CsCu2TaSe4 in Ama2 / r2SCAN+rVV10 / energy above the hull (EAH): 0.0 meV/atom / cohesive energy of the solid: 4.41 eV atom⁻¹ / ρ_calc: 5.79 g/cm³ / formation energy per atom including spin-orbit coupling: -0.883 eV atom⁻¹
AgSH in Aem2 / r2SCAN+rVV10 / energy above the hull (EAH): 24 meV/atom / cohesive energy of the solid: 2.98 eV atom⁻¹ / ρ_calc: 4.30 g/cm³
TlCdAsCl6 in P312 / r2SCAN+rVV10 / energy above the hull (EAH): 79 meV/atom / cohesive energy of the solid: 2.71 eV atom⁻¹ / ρ_calc: 3.84 g/cm³ / formation energy per atom including spin-orbit coupling: -1.068 eV atom⁻¹
AgFeBr4 in P-42c / r2SCAN+U+rVV10 / energy above the hull (EAH): 40 meV/atom / ρ_calc: 4.27 g/cm³